Calculated properties

C3H3BrN2S3 (space group P21/m, No. 11) was studied in r²SCAN+D3(BJ) (remark: doubtful), where its mean electron mass equals 3.56 m_e. Within r²SCAN, LaPS (space group Pnma) is found to have a field gradient Vzz (P) of -11.4 ×10²¹ V/m² and a field gradient's asymmetry (P) of 0.66. Interstitial Ca in Ca2B6O11 (space group P21/c) was studied in r²SCAN with HSE06 band edges, where its zero phonon line (hole capture at charge +1) equals 4.88 eV, its relaxation energy (hole capture at charge +1) equals 2.04 eV, its mean phonon energy (hole capture at charge +1) equals 98 meV, its lower bound on the Huang Rhys factor (hole capture at charge +1) equals 20.8, its classical barrier to nonradiative capture (hole capture at charge +1) equals 0.99 eV and its emission peak if radiative (hole capture at charge +1) equals 2.84 eV. ordered Nb2W0.5Mo0.5 (space group Cmmm, No. 65) was studied in r²SCAN, where its nearest neighbours (Nb–Mo) equals 2.78 Å and its nearest neighbours (Nb–W) equals 2.78 Å. Within HSE, H_{i} in CdAlSbS (space group R3m, No. 160) is found to have a transition level above valence band (+1/-1) of 0.70 eV and a transition level below conduction band (+1/-1) of 0.34 eV. Within SevenNet-l3i5 (machine-learned potential), ordered K2NaAs0.5Sb0.5 (space group P-6m2, No. 187) is found to have a lowest optical phonon at the zone centre (negative if imaginary) of 42.85 cm⁻¹. Within r²SCAN, a (010)-oriented surface of CaCoN3 (space group C2/m, No. 12) (CaCoN3-terminated, with CaCoN3 beneath) is found to have a surface energy of 0.63 J/m2. Cs2MgPd3F12 (space group R-3m, No. 166) was studied in r²SCAN, where its nearest neighbours (Mg–F) equals 1.97 Å, its nearest neighbours (Pd–F) equals 2.00 Å and its nearest neighbours (Cs–F) equals 3.21 Å. Interstitial Co in CoBO3 (space group R-3c) (in equilibrium with the phases into which the crystal would decompose) was studied in r²SCAN with HSE06 band edges (remark: further charges may be stable), where its formation energy with Fermi level at valence band top (charge +3) equals 1.82 eV, its formation energy with Fermi level at valence band top (charge +2) equals 2.37 eV, its formation energy with Fermi level at valence band top (charge +1) equals 4.15 eV, its formation energy with Fermi level at valence band top (charge 0) equals 6.01 eV and its formation energy with Fermi level at valence band top (charge -1) equals 9.44 eV. Within r²SCAN+U, Na2NiTiO4 (space group Pbcm) is found to have a largest atomic moment of 1.68 μB, a magnetisation of 0.00 T and a lead of parallel spins over the best other order of -2 meV per magnetic atom. Ni6Ge2P (space group P-62m, No. 189) was studied in r²SCAN, where its mean Bader charge (Ni) equals 0.05 e, its mean Bader charge (Ge) equals 0.04 e and its mean Bader charge (P) equals -0.41 e. MgCrF7 (space group Imma, No. 74) was studied in r²SCAN+U, where its density equals 2.81 g/cm³ and its energy above competing phases equals 25 meV/atom.